Computed values

Q: What does DFT (PBEsol) give for orthorhombic Nb5Pb in Cmmm?
A: The lowest optical phonon at the zone centre (negative if imaginary) is 81.28 cm⁻¹.

Q: What does r2SCAN+U give for tetragonal FeInNpO6 in P4_2nm?
A: The formation energy is -2.4 eV per atom.